First-principles data

Within DFT (r2SCAN), La₆Mg₅Sb (space group Cmmm) is found to have a ρλ product along the least favorable axis of 40.8 ×10⁻¹⁶ Ω m².